compound	symmetry	system	observed	theory	result
KN3	R-3m	+4.5% shear strain between [1-100] and [11-20]	unstrained KN3 (I4/mcm): electronic permittivity 2.3	PBEsol	minimum optical phonon frequency ω<sub>min</sub> at the Γ point (imaginary modes negative) 125.0 cm-1; orientationally averaged electronic relative permittivity ε<sub>r</sub>,∞ 2.228; zero-frequency electronic refractive index (directional average) 1.493
Zn<sub>2</sub>SSe	Pmn2<sub>1</sub>, #31	-	-	r2SCAN	minimum optical phonon frequency ω<sub>min</sub> at the Γ point (imaginary modes negative) 66.10 cm-1; lattice thermal conductivity at 300 K, averaged over x, y and z 16.95 W/mK; mean phonon thermal conductivity κ<sub>ph</sub> at 300 K, excluding phonon-isotope scattering 17.80 W/mK